Computed values

intermetallic TiCoAl$_5$ (P4/mmm); phonons alone in r2SCAN, at 300 K; mean free path of conduction electrons at 300 K with the r2SCAN meta-GGA 14.1 nm
hafnium oxide Hf$_2$O (P$\bar{3}$m1); phonons alone in r2SCAN, at 300 K; mean free path of conduction electrons at 300 K with the r2SCAN meta-GGA 8.6 nm
NiPdZn2 (Pmmm); phonons alone in r2SCAN, at 300 K; mean free path of conduction electrons at 300 K with the r2SCAN meta-GGA 27.1 nm
intermetallic ScGaAl$_3$ (Cmmm); phonons alone in r2SCAN, at 300 K; mean free path of conduction electrons at 300 K with the r2SCAN meta-GGA 14.1 nm
intermetallic ScMgSn$_2$ (P4/mmm); phonons alone in r2SCAN, at 300 K; mean free path of conduction electrons at 300 K with the r2SCAN meta-GGA 5.5 nm
Th$_2$AsS (P6$_3$/mmc); phonons alone in r2SCAN, at 300 K; mean free path of conduction electrons at 300 K with the r2SCAN meta-GGA 6.2 nm
potassium gallium germanide KGa$_3$Ge (I4mm); phonons alone in r2SCAN, at 300 K; mean free path of conduction electrons at 300 K with the r2SCAN meta-GGA 8.4 nm
BaNi2Si (P63/mmc); phonons alone in r2SCAN, at 300 K; mean free path of conduction electrons at 300 K with the r2SCAN meta-GGA 5.2 nm
zirconium titanium arsenide ZrTiAs (I4/mmm); phonons alone in r2SCAN, at 300 K; mean free path of conduction electrons at 300 K with the r2SCAN meta-GGA 9.4 nm
lithium palladium hydride LiPd$_4$H$_4$ (I4/m); phonons alone in r2SCAN, at 300 K; mean free path of conduction electrons at 300 K with the r2SCAN meta-GGA 5.6 nm
SrAuGe (P-6m2); phonons alone in r2SCAN, at 300 K; mean free path of conduction electrons at 300 K with the r2SCAN meta-GGA 5.4 nm
intermetallic Ca$_3$LaGa$_8$ (P6/mmm); phonons alone in r2SCAN, at 300 K; mean free path of conduction electrons at 300 K with the r2SCAN meta-GGA 7.1 nm